crystal, space group, case, method, remark, result
NH₄Y(SO₄)₂·H₂O, "P2₁/c, #14", -, r²SCAN, -, elastic constant (C46) 5.5 GPa
ScBiO₃, "C2/c, #15", "Zr replacing Sc, atomic position 4e: 0, 0.25, 0.25", r²SCAN with HSE06 band edges, -, zero phonon line (hole capture at charge 0) 3.24 eV; relaxation energy (hole capture at charge 0) 1.50 eV; mean phonon energy (hole capture at charge 0) 31 meV; classical barrier to nonradiative capture (hole capture at charge 0) 0.51 eV; emission peak if radiative (hole capture at charge 0) 1.74 eV; emission width at 300 K (hole capture at charge 0) 0.69 eV
Ga24SnSi7C8N24, Cm, -, r²SCANh, -, net magnetic moment 0.00 μB/atom
CuYCa₂, "P4mm, #99", -, r²SCAN, -, width of hyperbolic range 0.00 eV; mean interband ε2 from 800 to 2500 nm 36
V₄O₇F₅, "P1, #1", -, r²SCAN+U shifted to the HSE06 gap, -, refractive index at 589 nm (at 43° from b) 1.76; refractive index at 589 nm (at 39° from a) 2.25; refractive index at 589 nm (at 33° from c) 2.91
Cu3O2(PO4), Cmc21, -, r²SCAN shifted to the HSE06 gap, -, theoretical onset above band gap 0.17 eV; onset of direct absorption at 10 per μm 2.70 eV; direct absorption at 589 nm 0.00 per μm; efficiency of an ideal solar cell 0.5 μm thick by direct absorption 8.9 %
Nb₇BaO₉, "P4/mmm, #123", -, r²SCAN, -, "electrons per atom (filled shells, Ba 5p) 5.9; band centre from the Fermi level (filled shells, Ba 5p) -13.65 eV; electrons per atom (filled shells, Nb 4d) 3.5; band centre from the Fermi level (filled shells, Nb 4d) -3.60 eV; electrons per atom (filled shells, O 2p) 4.9; band centre from the Fermi level (filled shells, O 2p) -6.22 eV"
Zr₃₄.₈Ba₃.₉O₃₆.₈N₂₄.₅ glass, -, -, r²SCAN+rVV10, a learned potential made the glass, density 5.57 g/cm³
Zr2Au2Zn15, R-3m, -, r²SCAN, -, field gradient Vzz (Zr) -1.33 ×10²¹ V/m²; field gradient's asymmetry (Zr) 0.00; quadrupole coupling size (Zr) 5.65 MHz; highest NQR line (Zr) 1.69 MHz
Ru₃Sr₂B₅, "C2, #5", -, r²SCAN, -, interband ε2 (0.5 eV) 20; interband ε2 (0.75 eV) 23; interband ε2 (1 eV) 18; interband ε2 (1.25 eV) 15; interband ε2 (1.5 eV) 12; interband ε2 (2 eV) 12
Ag₃LaCa₂, "P4/mmm, #123", -, r²SCAN, -, elastic constant (C11) 55.4 GPa; elastic constant (C12) 34.4 GPa; elastic constant (C13) 35.0 GPa; elastic constant (C33) 65.4 GPa; elastic constant (C44) 20.3 GPa; elastic constant (C66) 21.5 GPa
RhSbS3, Pnma, -, r²SCAN, -, hole mass (along a) 0.44 m_e; hole mass (along b) 0.62 m_e; hole mass (along c) 1.6 m_e
AuCuRb₂Cl₂Br₄, "I4/mmm, #139", -, evGW0@PBEsol, -, theoretical band gap 1.21 eV
SnKRbSe₃, "P1̄, #2", -, r²SCAN+rVV10, -, theoretical least direct gap 2.12 eV; theoretical band gap with spin-orbit coupling 2.07 eV
"F-43m ZnSe(110) on P4mm BaTiO3(100), fit 4", -, -, r²SCAN+rVV10, -, work of separation 0.535 J/m²; shortest distance across 2.01 Å; interface dipole 0.225 eV
Rh₆Mn₅Ge, "Immm, #71", -, r²SCAN, -, states at the Fermi level per eV per atom of its element (Mn 3d) 0.26; states at the Fermi level per eV per atom of its element (Rh 4d) 0.51; states at the Fermi level per eV per atom of its element (Ge 4s) 0.034; states at the Fermi level per eV per atom of its element (Ge 4p) 0.17